First-principles data

compound & symmetry & method & remark & result \\
\hline
O2 Pt1 Rh1 & #166 & DFT-r2SCAN & - & net magnetic moment 0.00 μB per formula unit \\
Br5 Cl1 Cs2 Rh1 & #107 & HSE12s & another spin order may be lower & total magnetic moment 1.00 μB per formula unit \\
CuGa2O4 & I41/amd & r²SCAN+U & - & net moment 0.00 μB/formula unit \\
NiVTeS3 & P3m1 & r²SCAN+rVV10 & the magnetic order is undecided & total magnetic moment 0.00 μB per formula unit \\
mariinskite (BeCr₂O₄) & - & DFT-HSE06 & - & net magnetic moment 0.00 μB/formula unit \\
D022 ZrAl₃ & - & DFT-r2SCAN & - & total spin moment 0.00 μB/formula unit \\
Cu1 Ni1 & #221 & DFT (LDA) & - & total magnetic moment per formula unit 0.20 μB \\
HfTiVTe6 & P3m1 & TM & another spin order may be lower & total spin moment 1.25 μB per formula unit \\
Ge1 H1 Sr1 & #63 & DFT-r2SCAN & - & magnetic moment 0.00 μB per formula unit \\
Br9 Cs3 Ti2 & #36 & r²SCAN+U+rVV10 & - & total spin moment 2.00 μB/formula unit \\
TeO3 & Fd-3m & DFT-r2SCAN & - & total spin moment 0.00 μB/formula unit \\
IrCo3 & Pm-3m & DFT-PBE & - & magnetic moment per formula unit 5.13 μB \\
Cl6 Cr1 Rb1 V1 & #162 & DFT-r2SCAN & another spin order may be lower & net moment per formula unit 6.00 μB \\
Be3 P4 Sb2 & #18 & r²SCAN+rVV10 & - & net magnetic moment 0.00 μB per formula unit \\
Ge1 Nb1 Sb1 & #129 & r²SCAN+rVV10 & - & net magnetic moment 0.00 μB per formula unit \\
Co1 Cu1 O4 & #109 & AM05 & another spin order may be lower & total magnetic moment 1.89 μB/formula unit \\
Au1 Mg2 Rh1 & #123 & DFT (LDA) & - & total magnetic moment 0.00 μB per formula unit \\
Na1 Sb1 Zn1 & #186 & DFT-PBE & - & magnetic moment per formula unit 0.00 μB \\
MgMnSnO4 & Imma & DFT-r2SCAN & - & total magnetic moment 0.00 μB per formula unit \\
Al2 Bi1 Te4 & #87 & r²SCAN+rVV10 & - & total magnetic moment 0.00 μB per formula unit \\
Cu5 Mn6 Zn2 & #121 & DFT-PBE & - & magnetic moment 0.00 μB/formula unit \\
Al1 Fe1 O6 Sb2 & #12 & DFT-PBE & doubtful; another spin order may be lower & total magnetic moment 2.48 μB per formula unit \\
V2BeB5 & Cm & DFT-r2SCAN & - & total magnetic moment 0.00 μB per formula unit \\
Co3 Mn10 N13 & #12 & DFT-r2SCAN & - & magnetic moment 0.00 μB/formula unit \\